DFT results

Mo$_3$TaW$_2$ (I4/mmm) was studied in r2SCAN+SOC, where its electronic density of states near the Fermi level (within about 0.4 eV) equals 0.425 states/eV per atom.

Within r²SCAN, MoO$_3$ (Pna2$_1$) is found to have a linear strain along a (%) per 1% increase in volume of 0.35, a relative change in lattice constant b (%) for a volume expansion of 1% of 0.53 and a percentage lattice strain Δc/c at 1% volume dilatation of 0.12.

Within r²SCAN, B$_2$Ba$_2$CaPt$_7$ (R$\bar{3}$m) is found to have a calculated E$_g$ (with SOC) of 0.00 eV.

Within HSE06, NiNF (P-3m1) is found to have an electronic contribution to the dielectric constant of 4.51, an optical index n of 2.12, a linear birefringence of 0.386, a sub-bandgap reflectance of 0.129 and an electronic polarizability volume of 3.77 Å³ per formula unit.

Within r²SCAN, BeNbRu$_2$(2 1 0) surface (Fm$\bar{3}$m) is found to have a work function Φ of 4.03 eV.

Within r²SCAN, BNa$_3$O$_7$SiSn (P2$_1$/m) is found to have an electron effective mass along b of 0.45 m_0, a conduction-band effective mass at 20° from [101] of 0.52 m_0 and a conduction-band effective mass at 9° from [10$\bar{1}$] of 0.56 m_0.

Al$_2$Cr$_3$Mn(1 1 0) surface (P4mm) was studied in r²SCAN, where its work function Φ equals 4.63 eV.

CrZrTe4 (P2/m) was studied in r2SCAN+rVV10, where its net spin moment equals 0.44 μB per atom.

Ca2CuSn2 (C2/m) was studied in r²SCAN, where its imaginary dielectric function ε$_2$ (interband only) at 3 eV equals 13 and its imaginary dielectric function ε$_2$ (interband only) at 5 eV equals 6.2.

$\mathrm{O_{i}}$ in amorphous O-Sn (33.3 at.% Sn, balance O) (mean over sites) was studied in HSE06 (remark: this method missed its lab check; a learned potential made the glass; only 3 of 6 sites gave a value; often inside a band), where its ε$_{vert}$(+1→0) − E$_{VBM}$ equals 2.93 eV and its vertical defect level below E$_c$, charge state +1 to 0 equals -0.61 eV.

amorphous Zn$_{0.47}$Sn$_{0.37}$Ga$_{0.16}$O$_{1.45}$ was studied in r2SCAN+rVV10 (remark: a learned potential made the glass; this method failed its lab check; its conductivities tend to be low), where its k$_{AF}$ (T = 600 K) equals 0.929 W m⁻¹ K⁻¹.

Within r2SCAN+rVV10, As$_4$Ca$_3$In$_2$ (Pnnm) (at 300 K) is found to have a cubic-to-harmonic force ratio in percent at classical thermal displacements of 19, a Γ$_{4ph}$ as a percentage of Γ$_{total}$ for heat-carrying phonons of 12 and a coherence contribution to lattice thermal conductivity in percent of 9.

Within GW (G₀W₀@PBEsol), Co$_3$Cs$_2$KSe$_6$ (C2/m) (+2.4% biaxial strain in the (100) plane, other dimensions held) is found to have a calculated bandgap of 0.90 eV.

Within r2SCAN+U, AsMn$_2$O$_6$ (P321) is found to have a Mn 3d PDOS at E$_F$ (states/eV/Mn atom) of 0.12, an As 4s PDOS at E$_F$ (states/eV/As atom) of 0.002, an As 4p PDOS at E$_F$ (states/eV/As atom) of 0.004 and an O 2p PDOS at E$_F$ (states/eV/O atom) of 0.034.

Within r²SCAN, Pr2O2Se (P-3m1) is found to have a 5d-projected electron count per Pr site in the occupied bands of 1.4, a praseodymium 5d band centre (filled states only, valence band top at zero) of -2.86 eV, a 2p-projected electron count per O site in the occupied bands of 4.9, an oxygen 2p band centre (filled states only, valence band top at zero) of -2.70 eV, a 4p-projected electron count per Se site in the occupied bands of 4.8 and a selenium 4p band centre (filled states only, valence band top at zero) of -1.40 eV.

Within HSE06 with spin–orbit coupling, holes in La2TiO5 (Pnma) is found to have a thermoelectric power at 300 K and a carrier density of 1e+18 cm⁻³ of 712 μV/K, a thermoelectric power at 300 K and a carrier density of 1e+19 cm⁻³ of 513 μV/K, a thermoelectric power at 300 K and a carrier density of 1e+20 cm⁻³ of 315 μV/K and a thermoelectric power at 300 K and a carrier density of 1e+21 cm⁻³ of 118 μV/K.

Within r2SCAN+U shifted to the HSE06 gap, As$_2$Co$_2$O$_8$Sr (R$\bar{3}$) is found to have a direct absorption onset at α = 1 μm⁻¹ of 4.18 eV, a calculated E$_{onset}$ − E$_g$ of 0.43 eV, a direct absorption onset at α = 10 μm⁻¹ of 5.46 eV, an absorption coefficient at 589 nm from direct transitions of 0.00 per μm and an ideal solar cell efficiency for a 0.5 μm thick absorber with direct absorption only of 0.0 %.

Within r2SCAN+U, NaCoRuCl6 (C2) is found to have a 3d-projected electron count per Co site in the occupied bands of 7.2, a cobalt 3d band centre (filled states only, valence band top at zero) of -4.07 eV, a 4d-projected electron count per Ru site in the occupied bands of 6.6, a ruthenium 4d band centre (filled states only, valence band top at zero) of -2.27 eV, a 3p-projected electron count per Cl site in the occupied bands of 5.5 and a chlorine 3p band centre (filled states only, valence band top at zero) of -3.41 eV.

Br$_2$ILa$_2$N (C2/m) was studied in r2SCAN+rVV10, where its V/N equals 29.9 Å3/atom.

Within r²SCAN, F$_7$MgNaSi (Imma) is found to have an incompressibility of 58 GPa.

Within r2SCAN+U, Ni3Se4O10Cl2 (C2/m) is found to have a hole effective mass at 4° from the normal to the ab plane of 1.4 m_0, an effective hole mass along a direction 4° from the a axis of 1.8 m_0 and a m$_h$* (∥ b) of 2.3 m_0.

Within r²SCAN, LuRu on amorphous Al2O3 (remark: a learned potential made the glass; this method failed a lab check: effective work function on HfO₂) is found to have an effective metal work function of 3.555 eV.

Within r2SCAN+rVV10 shifted to the HSE06 gap, K2BrCl8 (P-1) is found to have a calculated E$_{onset}$ − E$_g$ of 0.02 eV, a direct absorption onset at α = 10 μm⁻¹ of 0.94 eV and an ideal solar cell efficiency for a 0.5 μm thick absorber with direct absorption only of 27.0 %.

Within rMS-RPBEl, GeSi$_2$Sn (Cm) is found to have a V/N of 19.3 Å3/atom.

Within r2SCAN with spin–orbit coupling, free holes in AgB$_3$O$_5$ (Pna2$_1$) (remark: The holes are so heavy that they may hop rather than move in bands, which the calculation assumes) is found to have a max. power factor/τ (T = 300 K) of 5.8 ×10¹⁰ W/(m K² s), a max. power factor/τ (T = 600 K) of 6.2 ×10¹⁰ W/(m K² s) and a max. power factor/τ (T = 900 K) of 5.8 ×10¹⁰ W/(m K² s).

Within r2SCAN+rVV10, FeTe (Cmme) is found to have an elastic stiffness C44 of 12.6 GPa, an elastic stiffness C55 of 15.5 GPa and an elastic stiffness C66 of 22.6 GPa.

Within r²SCAN, Ge$_2$IrRuY$_2$ (Pmc2$_1$) is found to have an imaginary dielectric function ε$_2$ (interband only) at 0.5 eV of 43, an imaginary dielectric function ε$_2$ (interband only) at 0.75 eV of 29, an imaginary dielectric function ε$_2$ (interband only) at 1 eV of 23, an imaginary dielectric function ε$_2$ (interband only) at 1.25 eV of 24, an imaginary dielectric function ε$_2$ (interband only) at 1.5 eV of 22 and an imaginary dielectric function ε$_2$ (interband only) at 2 eV of 15.

Within HSE06, Ge$_3$P$_4$SiTl$_4$ (Cm) (on the lattice of Al4SiGe3P4) is found to have a calculated bandgap of 0.75 eV.

VSe (P63/mmc) (-2.4% biaxial strain in the (0001) plane, other dimensions held) was studied in r²SCAN (remark: not the ground state), where its frequency of the lowest Γ-point optical mode (negative values denote imaginary frequencies) equals 165.8 cm^-1.

Within r2SCAN with spin–orbit coupling, CaF$_4$Pd (I4/mcm) (remark: The undoped crystal's own electrons and holes change the coefficient by 10 μV/K or more up to 10¹⁹ per cm³ at 900 K, and the second set's often at heavier doping and lower temperature too. Those values, of which some even have their sign reversed, hang on the gap, and on giving electrons and holes the same relaxation time. r2SCAN usually makes a gap too narrow. HSE06 gives these bands a gap of 3.42 eV; The holes are so heavy that they may hop rather than move in bands, which the calculation assumes) is found to have an intrinsic Seebeck coefficient at 900 K with DOS scattering of -828 μV/K.

Electrons as charge carriers in Mo$_2$SeTe$_3$ (P3m1) was studied in r2SCAN with spin–orbit coupling (remark: The undoped crystal's own electrons and holes change the coefficient by 10 μV/K or more up to 10¹⁸ per cm³ at 600 K and up to 10¹⁹ at 900 K, and the second set's often at heavier doping and lower temperature too. Those values hang on the gap, and on giving electrons and holes the same relaxation time. r2SCAN usually makes a gap too narrow. HSE06 gives these bands a gap of 0.95 eV), where its max. power factor/τ (T = 300 K) equals 15 ×10¹⁰ W/(m K² s), its max. power factor/τ (T = 600 K) equals 35 ×10¹⁰ W/(m K² s) and its max. power factor/τ (T = 900 K) equals 47 ×10¹⁰ W/(m K² s).

Within r²SCAN, B$_4$Cr$_2$Mo (Immm) is found to have an unscreened Drude ħω_p of 2.71 eV, a lowest plasmon excitation energy of 23.51 eV, a −ε′/ε″ (633 nm) of 0.20, a solar energy absorption of an opaque layer of 40 %, a visible light transmission (VLT) through a 10 nm film of 23 % and an interband ε$_2$ averaged over 800–2500 nm of 53.